DFT results

r2SCAN meta-GGA predicts that Al2Ni4ZrHf (P-6m2) has an energy above the convex hull of 0.0 meV/atom, an E_coh per atom of 5.38 eV/atom, a density of states at the Fermi level of 0.67 per eV per atom, a band-structure Sommerfeld coefficient γ_band of 12.64 mJ/(mol K²), a mass density of 8.08 g cm⁻³ and a formation energy E_f calculated with spin–orbit coupling (SOC) of -0.648 eV/atom. r2SCAN meta-GGA predicts that CuV (P2_1/m) has an energy above the convex hull of 59 meV/atom, an E_coh per atom of 4.22 eV/atom, a density of states at the Fermi level of 0.51 per eV per atom, a band-structure Sommerfeld coefficient γ_band of 2.42 mJ/(mol K²) and a mass density of 7.52 g cm⁻³. r2SCAN meta-GGA predicts that Al3AgY2 (Cm) has an energy above the convex hull of 21 meV/atom, an E_coh per atom of 4.15 eV/atom, a density of states at the Fermi level of 0.46 per eV per atom, a band-structure Sommerfeld coefficient γ_band of 6.54 mJ/(mol K²) and a mass density of 4.75 g cm⁻³. r²SCAN+U predicts that V6Li2O13 (C2/m) has an energy above the convex hull of 53 meV/atom, a density of states at the Fermi level of 0.27 per eV per atom, a band-structure Sommerfeld coefficient γ_band of 13.2 mJ/(mol K²) and a mass density of 3.75 g cm⁻³. r2SCAN meta-GGA predicts that Sn3IrNb12 (Pmmm) has an energy above the convex hull of 10 meV/atom, an E_coh per atom of 6.16 eV/atom, a density of states at the Fermi level of 0.84 per eV per atom, a band-structure Sommerfeld coefficient γ_band of 31.5 mJ/(mol K²), a mass density of 9.48 g cm⁻³ and a formation energy E_f calculated with spin–orbit coupling (SOC) of -0.286 eV/atom. r2SCAN meta-GGA gives NiLa2Ge3 (Pmm2) an energy above the convex hull of 37 meV/atom, an E_coh per atom of 4.87 eV/atom, a density of states at the Fermi level of 0.37 per eV per atom, a band-structure Sommerfeld coefficient γ_band of 5.28 mJ/(mol K²) and a mass density of 6.88 g cm⁻³. r2SCAN meta-GGA gives CuFe3Sc2 (P6_3/mmc) an energy above the convex hull of 66 meV/atom, an E_coh per atom of 4.44 eV/atom, a density of states at the Fermi level of 0.70 per eV per atom, a band-structure Sommerfeld coefficient γ_band of 9.90 mJ/(mol K²) and a mass density of 6.03 g cm⁻³. r²SCAN+rVV10 gives Sr4PtAsO (I4mm) an energy above the convex hull of 83 meV/atom, an E_coh per atom of 4.40 eV/atom, a density of states at the Fermi level of 0.34 per eV per atom, a band-structure Sommerfeld coefficient γ_band of 5.60 mJ/(mol K²), a mass density of 5.69 g cm⁻³ and a formation energy E_f calculated with spin–orbit coupling (SOC) of -1.547 eV/atom. r2SCAN meta-GGA gives CoHf2N2 (I4/mmm) an energy above the convex hull of 0.0 meV/atom, an E_coh per atom of 6.96 eV/atom, a density of states at the Fermi level of 0.18 per eV per atom, a band-structure Sommerfeld coefficient γ_band of 2.15 mJ/(mol K²), a mass density of 12.64 g cm⁻³ and a formation energy E_f calculated with spin–orbit coupling (SOC) of -1.552 eV/atom. r2SCAN meta-GGA gives Y12Fe2In3 (I4/mmm) an energy above the convex hull of 24 meV/atom, an E_coh per atom of 4.12 eV/atom, a density of states at the Fermi level of 0.50 per eV per atom, a band-structure Sommerfeld coefficient γ_band of 19.9 mJ/(mol K²) and a mass density of 5.27 g cm⁻³. r2SCAN meta-GGA predicts that Mn5W (F-43m) has an energy above the convex hull of 147 meV/atom, an E_coh per atom of 3.87 eV/atom, a density of states at the Fermi level of 0.69 per eV per atom, a band-structure Sommerfeld coefficient γ_band of 9.72 mJ/(mol K²), a mass density of 9.92 g cm⁻³ and a formation energy E_f calculated with spin–orbit coupling (SOC) of 0.152 eV/atom. r2SCAN meta-GGA predicts that SnPtSi (R-3m) has an energy above the convex hull of 32 meV/atom, an E_coh per atom of 4.96 eV/atom, a density of states at the Fermi level of 0.35 per eV per atom, a band-structure Sommerfeld coefficient γ_band of 2.46 mJ/(mol K²), a mass density of 9.55 g cm⁻³ and a formation energy E_f calculated with spin–orbit coupling (SOC) of -0.420 eV/atom. r2SCAN meta-GGA predicts that Zr3C2P (P63/mmc) has an energy above the convex hull of 10 meV/atom, an E_coh per atom of 7.12 eV/atom, a density of states at the Fermi level of 0.25 per eV per atom, a band-structure Sommerfeld coefficient γ_band of 3.54 mJ/(mol K²) and a mass density of 6.11 g cm⁻³. r2SCAN meta-GGA predicts that ZrFe2Pd8 (C2/m) has an energy above the convex hull of 44 meV/atom, an E_coh per atom of 4.71 eV/atom, a density of states at the Fermi level of 0.55 per eV per atom, a band-structure Sommerfeld coefficient γ_band of 14.2 mJ/(mol K²) and a mass density of 10.59 g cm⁻³. r2SCAN meta-GGA predicts that MnPt9Sn2 (P4/mmm) has an energy above the convex hull of 8 meV/atom, an E_coh per atom of 5.50 eV/atom, a density of states at the Fermi level of 0.61 per eV per atom, a band-structure Sommerfeld coefficient γ_band of 17.3 mJ/(mol K²), a mass density of 17.86 g cm⁻³ and a formation energy E_f calculated with spin–orbit coupling (SOC) of -0.392 eV/atom. r2SCAN meta-GGA gives Sr2Pt5Ge3 (Ibam) an energy above the convex hull of 16 meV/atom, an E_coh per atom of 5.19 eV/atom, a density of states at the Fermi level of 0.39 per eV per atom, a band-structure Sommerfeld coefficient γ_band of 9.2 mJ/(mol K²), a mass density of 11.42 g cm⁻³ and a formation energy E_f calculated with spin–orbit coupling (SOC) of -0.794 eV/atom.